Within G₀W₀@r²SCAN+U with spin-orbit coupling, zinc vanadium oxide (ZnVO₃) (space group No. 15) (start: r²SCAN+U) is found to have a spin splitting of the conduction band edge (G0W0 on r2SCAN+U with SOC) of 0.59 eV.